According to r2SCAN+rVV10, Au2TeSe (Cm) has a selenium 4p occupation number per atom of 4.5 and a normalized first moment of the occupied Se 4p projected density of states about E_F of -3.53 eV.
According to r2SCAN+rVV10, trigonal Hg3GeTe2F6 (P-3m1) has a mercury 5d occupation number per atom of 9.9, a VBM-referenced center of mass of the occupied Hg 5d partial DOS of -5.47 eV, a germanium 4s occupation number per atom of 0.5, a VBM-referenced center of mass of the occupied Ge 4s partial DOS of -7.41 eV, a germanium 4p occupation number per atom of 0.7 and a VBM-referenced center of mass of the occupied Ge 4p partial DOS of -4.36 eV.